Computed values

K4ZnW3O12 [P-1] | HSE06 | theoretical direct band gap 6.18 eV | bandgap calculated with spin–orbit coupling (SOC) 6.12 eV | theoretical spin-orbit-corrected direct band-gap energy 6.18 eV
La4As2N2Se [C2/m] | HSE06 | theoretical direct band gap 0.27 eV | bandgap calculated with spin–orbit coupling (SOC) 0.24 eV | theoretical spin-orbit-corrected direct band-gap energy 0.27 eV